DFT results

* C3H5N3O5Sr (Ima2): HSE06 calculated bandgap energy 5.98 eV
* C$_{8}$H$_{24}$Cl$_{2}$N$_{2}$Si$_{4}$ (P2$_{1}$/c): HSE06 calculated bandgap energy 6.24 eV
* SnCd$_{3}$Se$_{4}$ (I4/mmm), -3% biaxial strain in the (001) plane: WC calculated bandgap energy 0.00 eV
* K$_{3}$NiF$_{6}$ (potassium hexafluoronickelate(III)) (I4/m): HSE06 calculated bandgap energy 3.30 eV
* Sr$_{2}$MnO$_{2}$F$_{2}$ (I4/mmm), on the lattice of Sr2CuO2F2: HSE06 (remark: doubtful: the cells may be in different spin or electronic states, so their differences needn't come from the stated change) calculated bandgap energy 0.00 eV
* BaHg$_{2}$F$_{8}$ (C2): HSE06 calculated bandgap energy 2.24 eV
* Sc$_{2}$InGaN$_{4}$ (R3m), +2.4% uniaxial strain along [0001]: HSE06 calculated bandgap energy 1.97 eV
* MnAl6 (Cmcm), -2.25% uniaxial strain along [001], other dimensions held: LDA calculated bandgap energy 0.00 eV [lab value: unstrained MnAl6 (Cmcm): band gap = 0 eV (metallic, no gap)]